Crystal, Space group, System, Method, Calculated bandgap energy [eV]
Li2Mn2Br7, C2/m, -, HSE, 0.90
Sc3Ru2Pt, -, "(101) film, about 12 Å thick ({310} on the underlying cubic axes)", HSE, 0.00
triclinic NaClO₄·2H₂O, P1̄, -, r²SCAN+rVV10, 6.23
monoclinic C₄H₁₄Li₂O₁₂P₄, C2/c, -, HSE, 7.52
monoclinic BaGeIn, C2/m, -, mBEEF, 0.00
TaAuAg, -, "(110) film, about 8 Å thick, with Cu for the outermost Ag", HSE, 0.00
orthorhombic Ba₂PtSi, Amm2, "(010) surface, d_slab = 5.0 Å", HSE, 0.00
trigonal GdIRh, P3̄m1, -, r²SCAN+rVV10, 0.00